{"compound": "Li2HgSiSe4", "space_group": "Pmn21", "method": "hybrid DFT (HSE06)", "calculated VBM–CBM gap [eV]": 2.5}
{"compound": "ordered BaAg₂Sb₀.₅As₁.₅", "space_group": "P4̄m2", "method": "hybrid DFT (HSE06)", "calculated VBM–CBM gap [eV]": 0.0}